{"compound": "USCl3", "space_group": "Imma", "method": "r2SCAN+rVV10", "cell volume V [Å³]": 569.4, "number of formula units Z": 4}